DFT results

Compound & Space group & Theory & Result \\
\hline
C2NbSi & P3m1, No. 156 & PET-MAD-S 1.6 (machine-learned potential) & unit-cell volume (8 atoms) 98.18 Å³ \\
CaCu2S4Si & I-42m, No. 121 & PET-OMAD-S (machine-learned potential) & unit-cell volume (16 atoms) 303.6 Å³ \\
Pd2Se3 & Pmmn & r2SCAN meta-GGA & unit-cell volume 249.1 Å³; number of formula units Z 2 \\
Ti2CN & P4/mmm & DFT (PBE) & unit-cell volume (Z = 1) 39.52 Å³ \\
B4CNbZr5 & C2/m, No. 12 & MACE-MPA-0 (machine-learned potential) & unit-cell volume (Z = 2) 332.5 Å³ \\
GeSi3 & P3m1, No. 156 & DFT (PBEsol) & unit-cell volume 82.36 Å³; number of atoms in the cell 4; volume per atom 20.59 Å³ \\
PdPtTe2 & P-3m1, No. 164 & SevenNet-0 (machine-learned potential) & unit-cell volume 89.44 Å³; number of formula units Z 1 \\
Al4AsP2Sb & Cm, No. 8 & DFT-LDA & unit-cell volume (16 atoms) 359.3 Å³ \\
Co2GeLaSi & I4mm, No. 107 & SevenNet-l3i5 (machine-learned potential) & unit-cell volume (10 atoms) 166.7 Å³ \\
AlInO3 & C2/m, No. 12 & AM05 & unit-cell volume 240.2 Å³; number of formula units Z 4 \\
SrScAgTe3 & C2/m & r2SCAN meta-GGA & unit-cell volume (Z = 4) 726.4 Å³; volume per atom 30.27 Å³ \\
Fe4PtNi3 & I4/mmm & PET-OMat-S (machine-learned potential) & unit-cell volume (Z = 2) 191.4 Å³; volume per atom 11.96 Å³ \\